First-principles data

With r²SCAN+U, we obtain for KNiMnF6 [Imma] a unit-cell volume (Z = 4) of 535.3 Å³.
With r²SCAN+rVV10, we obtain for Y7CuI12 [R-3] a unit cell volume (hexagonal axes, Z = 3) of 2128 Å³.